We ran r2SCAN+rVV10 on SnAsTe3 in R3m and found that its resistivity × MFP, worst axis is 26.8 ×10⁻¹⁶ Ω m².
When Sc5SeS4 in R-3m is calculated with r²SCAN (remark: without LO-TO splitting), the highest Γ-point phonon frequency is 330 1/cm.
We ran HSE06 + SOC on electron transport in thortveitite-type Mg2As2O7 in C2/m and found that its Seebeck coefficient S at T = 300 K and doping concentration 1e+18 cm⁻³ is -380 uV/K, its Seebeck coefficient S at T = 300 K and doping concentration 1e+19 cm⁻³ is -191 uV/K and its Seebeck coefficient S at T = 300 K and doping concentration 1e+20 cm⁻³ is -58 uV/K.
When K3NbO(HF2)F5 in C2/c is calculated with r2SCAN shifted to the HSE06 gap, the n∞ is 1.48, the ε_inf is 2.18, the n(589 nm) is 1.49, the long-wavelength Δn is 0.102, the Δn at 589 nm is 0.110 and the Abbe number Vd is 62.
We ran r²SCAN on Ti3Te4 in C2/m and found that its TMF is 265 K and its paramagnetic Curie temperature θp is 167 K.
When Ti7Nb3Ga3Sb3 in P-62m is calculated with r²SCAN, the average Bader volume per Ti atom is 12.2 Å3, the average Bader volume per Nb atom is 19.0 Å3, the average Bader volume per Ga atom is 20.1 Å3 and the average Bader volume per Sb atom is 26.4 Å3.
When Mg6Ag2In in Immm is calculated with r²SCAN, the resistivity × MFP, worst axis is 20.2 ×10⁻¹⁶ Ω m².
We ran mBEEF on ZrTiMn4 in F-43m (remark: doubtful: it includes the strain energy of another functional's geometry) and found that its ΔEf is 0.0 eV/atom.